Compound	Space group	System	Method	Sommerfeld coefficient γ [mJ/(mol K²)]
V2NSb	P63/mmc	lattice parameters set to V2NAs values	PBEsol+DMFT	12.004
Ga4Ti2Tb(101) surface	I4/mmm	4.2 Å thick film	PBEsol+DMFT	57.827
TiHfSi	P4/nmm	-	PBEsol+DMFT	7.272
SnTaTi2	Fm-3m	-	PBEsol+DMFT	9.380
Ru2Ta	P63/mmc	-	PBEsol+DMFT	7.068
RuTiZrCa3O9	Amm2	-	PBEsol+DMFT	45.73
CrW2ZrN2	P4mm	-	PBEsol+DMFT	4.956
TiP4	Cmmm	-	PBEsol+DMFT	5.520
BaNiSn3	I4mm	-1% biaxial strain in the (001) plane	PBEsol+DMFT	4.460
G-phase Al12Mn	-	-	PBEsol+DMFT	7.59
Ti2ZrN3	I4/mmm	-0.75% strain applied along the [110] axis	PBEsol+DMFT	6.528
Mo2V2C3	R3m	at 12 GPa	PBEsol+DMFT	10.955
GaPt2PdSc4	R-3m	-1.5% strain applied along the [0001] axis	PBEsol+DMFT	11.504
Ti2WMoS2Se6	Pmm2	-	PBEsol+DMFT	15.80
Co4Fe(0001) surface	P-3m1	20.2 Å thick film	PBEsol+DMFT	65.05
NbTaSrBaO6	F-43m	-	PBEsol+DMFT	8.62
ReWMoNbSe8	Pmm2	-	PBEsol+DMFT	14.76
TiAuAg2	I4/mmm	on the lattice of ScAuAg2	PBEsol+DMFT	19.884
V2GaC	P63/mmc	-	PBEsol+DMFT	6.664
MoZrHfN3	P-6m2	-	PBEsol+DMFT	9.888
Sc6MnAs2	P-62m	(10-10) surface, 6.2 Å film	PBEsol+DMFT	30.195
ordered Hf0.75Ti0.25C	Pm-3m	-	PBEsol+DMFT	0.636
Al3Zn3Cu3Ni2Co	Cmm2	-	PBEsol+DMFT	17.45
Sn8Au2PdAg3	Pm	-	PBEsol+DMFT	12.64
NiCoTa2Si2	R-3m	-	PBEsol+DMFT	20.274
NiIrTiSc	F-43m	-	PBEsol+DMFT	9.652
ordered Zr0.5Ti0.5Se2	P2/m	-3% (001) biaxial strain	PBEsol+DMFT	0.930
PtTi2	I4/mmm	-	PBEsol+DMFT	4.335
SnAuNiSb(11-20) surface	P3m1	6.2 Å thick film	PBEsol+DMFT	6.348
cubic Al3Ti	-	-	PBEsol+DMFT	5.780
SnV4C2Se	P-6m2	-	PBEsol+DMFT	18.288
NbPt3	P4/mmm	-	PBEsol+DMFT	7.836